First-principles data

1. delafossite AgInO₂: r2SCAN with HSE06 band edges p-type Fermi-level pinning energy relative to the valence band maximum -0.32 eV, depth of the n-type pinning level below E_C -0.77 eV
2. Ba2Pd4In3Ga [P-4m2]: r2SCAN imaginary dielectric function ε_2 (interband only) at 3 eV 6.6, imaginary dielectric function ε_2 (interband only) at 5 eV 4.1
3. CuIn₃Se₅ [P1]: r2SCAN formation enthalpy -0.63 eV per atom
4. Cs₂TaSI₅ [I4mm]: optB88-vdW formation enthalpy -1.45 eV per atom
5. TaSeS [R3m], (1,1) superlattice: PBEsol computed band gap 0.00 eV [lab value: TaSeS (phase not stated): band gap 0 eV (a metal, no gap)]
6. MnInCrSe3 [Cmcm]: r2SCAN mean phonon frequency ⟨ω⟩ for Mn atoms 160 cm^-1, mean phonon frequency ⟨ω⟩ for In atoms 54 cm^-1, mean phonon frequency ⟨ω⟩ for Cr atoms 186 cm^-1, mean phonon frequency ⟨ω⟩ for Se atoms 135 cm^-1
7. Ni₅Al₃ [Cmmm], (100) biaxial strain, ε = -1%: LDA volume 10.9 Å3/atom
8. ordered CdTe₀.₅S₀.₅ [I4̄2d]: r2SCAN with spin–orbit coupling S_undoped(600 K) with DOS scattering -932 uV/K, S_undoped(900 K) with DOS scattering -618 uV/K
9. Zn₂HfTiO₆ [R3]: r2SCAN harmonic mean of the directional hole effective masses 2.271 mₑ
10. In₄P₂AsSb [P3m1]: optPBE-vdW C44 19.03 GPa, Poisson's ratio (Voigt–Reuss–Hill average) 0.296, empirically estimated Vickers hardness 3.337 GPa, longitudinal wave velocity of the polycrystalline aggregate 3.921 km s⁻¹, transverse sound velocity v_t of the polycrystalline aggregate 2.110 km s⁻¹, elastic Debye temperature θ_D 225.7 K
11. ScAl4N5 [Immm]: HSE06 effective mass of electrons 0.49 mₑ
12. ScZrAg [C2/m]: r2SCAN nearest-neighbour Zr–Zr distance 2.85 angstrom, shortest Sc–Ag bond length 2.92 angstrom